Calculated properties

We ran mBJ on greenockite (cadmium sulphide) (ε_[1-100] = -1.5%, uniaxial) and found that its calculated lowest direct band-gap energy E_dir is 2.649 eV. In experiments on unstrained CdS (hexagonal, P63mc), the band gap is 2.42 eV. We ran HSE06 on a N monovacancy in Hf3O3N2 (Cm) (site 2a: 0.16 0 0.51) (remark: further charges may be stable) and found that its (3+/2+) triple donor level above the valence band is 1.66 eV, its (3+/2+) triple donor level below the conduction band is 2.77 eV, its (2+/+) double donor level above the valence band is 2.15 eV, its (2+/+) double donor level below the conduction band is 2.28 eV, its (+/0) donor level above the valence band is 4.00 eV and its (+/0) donor level below the conduction band is 0.43 eV.